DFT results

Compound & Symmetry & Method & ΔE vs. P2 order [meV/atom] \\
\hline
ordered In₀.₅Al₀.₂₅Ga₀.₂₅P₀.₅As₀.₅ & #1 & r2SCAN & 6.027 \\